Formula, Symmetry, Case, Theory, Seebeck coefficient at 300 K (doping 1e+18 per cm³) [μV/K], Seebeck coefficient at 300 K (doping 1e+19 per cm³) [μV/K], Seebeck coefficient at 300 K (doping 1e+20 per cm³) [μV/K], Seebeck coefficient at 300 K (doping 1e+21 per cm³) [μV/K]
Zn3In2S6, P3m1, holes, HSE06 + SOC, 511, 317, 145, 11
KScF4 (potassium tetrafluoroscandate), #12, conduction electrons, HSE06 + SOC, -669, -470, -269, -51
Sr6HfO8, Fm-3m, electrons, HSE06 + SOC, -401, -210, -68, -44
SrLu2O4 (strontium lutetium oxide), #63, positive charge carriers (holes), r²SCAN + SOC, 652, 454, 261, 99